## InGaAs2, Ca migration by the interstitial mechanism, ordered zinc-blende, charge +2
RPA+ on r2SCAN's orbitals results
migration barrier in the (0 0 1) plane: 1.26 eV

## rutile MgF$_{2}$, F interstitial migration, ion charge: -1, path: the easiest
r2SCAN on a learned potential's paths results
E$_{m}$: 0.00 eV

## CdTe, Cl migration by the vacancy mechanism, zinc-blende, on Te's site, paired with a vacancy of Te, charge +1
r²SCAN results
remark: The lowest form's or the saddle's largest moves, in the smaller cell and then in HSE06, add up to over 0.8 Å, so HSE06's value is less sure; this method missed its lab check
E$_{m}$ (3D): 1.57 eV

## AlN, Br migration by the interstitial mechanism, wurtzite, charge -1
CCSD(T) embedded in RPA+ results
remark: r2SCAN's barrier changed by +0.30 eV from the smaller supercell to the larger, so it may not be converged in the cell's size; r2SCAN's value in the smaller cell, where this and the later corrections are taken, differs from the larger cell's by 0.31 eV; this method missed its lab check
migration barrier in the (0 0 1) plane: 1.35 eV

## SiGe in F$\bar{4}$3m, B interstitial migration, ordered zinc-blende, 1+ charge state
r²SCAN results
E$_{m}$ (3D): 0.67 eV

## AlAs, Au interstitial migration, zinc-blende, 1+ charge state
RPA+ on r2SCAN's orbitals results
E$_{m}$ (3D): 0.22 eV

## ZrRhP in Pnma, Zr vacancy (V$_{\mathrm{Zr}}$) diffusion, path: the easiest
r2SCAN on a learned potential's paths results
E$_{m}$: 3.16 eV

## ZrSiO$_{4}$ in I4$_{1}$/amd, vacancy-assisted diffusion of substitutional Cl on O sites, zircon-type, 3+ charge state
HSE06 results
E$_{m}$ (3D): 3.37 eV
highest TS energy among impurity hops: 3.30 eV

## YOF in R-3m, B migration by the vacancy mechanism, rhombohedral, on Y's site, paired with a vacancy of Y, charge -3
HSE06 results
remark: The lowest form's or the saddle's largest moves, in the smaller cell and then in HSE06, add up to over 0.8 Å, so HSE06's value is less sure
migration barrier in the (0 0 1) plane: 2.74 eV

## HfO2, H migration by the interstitial mechanism, polar orthorhombic, charge +1
r²SCAN results
remark: this method missed its lab check
barrier height for migration in the [0 0 1] direction: 0.82 eV

## Ga$_{2}$O$_{3}$, Na interstitial migration, β-phase, 1+ charge state
RPA+ on HSE06's orbitals results
remark: this method missed its lab check
barrier height for migration in the [0 1 0] direction: 0.39 eV

## Ge, Ru migration by the interstitial mechanism, diamond-cubic, charge 0, unpaired electrons: 2
RPA+ on HSE06's orbitals results
remark: The program warned of gap_may_close
E$_{m}$ (3D): 0.50 eV

## TiO$_{2}$ in I4$_{1}$/amd, Zr interstitial migration, anatase, 4+ charge state
r²SCAN results
E$_{m}$ (3D): 2.01 eV

## InP in F$\bar{4}$3m, vacancy-assisted diffusion of substitutional Be on In sites, zinc-blende, 4- charge state
HSE06 results
remark: The guest and the vacancy have formal charges of one sign, so they may repel, and be kept together only by the definition
E$_{m}$ (3D): 2.15 eV
highest TS energy among impurity hops: 2.15 eV

## Si$_{3}$N$_{4}$, Au interstitial migration, β-phase, 1- charge state
HSE06 results
remark: this method missed its lab check
barrier height for migration in the [0 0 1] direction: 0.16 eV

## HfZrO$_{4}$ in Pc, H interstitial migration, ordered ferroelectric, 1+ charge state
HSE06 results
migration barrier in the (0 1 0) plane: 0.84 eV

## CaF$_{2}$ in Fm$\bar{3}$m, Sb interstitial migration, fluorite-type, 3+ charge state
HSE06 results
remark: 4 of the search's elastic bands or relaxations gave no result, which could hide a lower path; r2SCAN's barrier changed by -0.60 eV from the smaller supercell to the larger, so it may not be converged in the cell's size
E$_{m}$ (3D): 1.96 eV

## Y2O3 in Ia-3, Al migration by the interstitial mechanism, bixbyite, charge +3
HSE06 results
E$_{m}$ (3D): 2.02 eV

## Al$_{2}$O$_{3}$, Cl interstitial migration, θ-phase, 1+ charge state
RPA+ on HSE06's orbitals results
remark: this method missed its lab check
barrier height for migration in the [0 1 0] direction: 0.27 eV

## MgO in Fm$\bar{3}$m, F interstitial migration, rock-salt, 1- charge state
r²SCAN results
E$_{m}$ (3D): 0.83 eV

## GaP in F$\bar{4}$3m, Pt interstitial migration, zinc-blende, neutral charge state
r²SCAN results
E$_{m}$ (3D): 0.79 eV